Calculated properties

With r²SCAN+rVV10, we obtain for InAlHfO5 (P-1) a net magnetic moment of 0.00 μB/formula unit.
Calculations on YAcS$_{3}$ (Cmcm, No. 63) with r2SCAN meta-GGA yield a net magnetic moment of 0.00 μB/formula unit.
Calculations on MgMo2O4 (Fd-3m) with r2SCAN meta-GGA yield a net magnetic moment of 0.00 μB/formula unit.
With LAK, we obtain for V$_{3}$MoO$_{8}$ (Immm, No. 71) (remark: another spin order may be lower) a net magnetic moment of 5.00 μB/formula unit.
Calculations on SrCe$_{5}$Ni$_{3}$ (R-3m, No. 166) with r2SCAN meta-GGA yield a net magnetic moment of 0.03 μB/formula unit.
Calculations on FeGa$_{2}$Se$_{4}$ (P-42m, No. 111) with LAK (remark: not the ground state) yield a net magnetic moment of 4.00 μB/formula unit.
Calculations on cesium hexafluoroiridate(IV) (P-3m1, No. 164) with DFT (PBE) yield a net magnetic moment of 0.00 μB/formula unit.
With r²SCAN+U+rVV10, we obtain for Co$_{3}$O$_{2}$(TeO$_{3}$) (P-1, No. 2) a net magnetic moment of 0.00 μB/formula unit.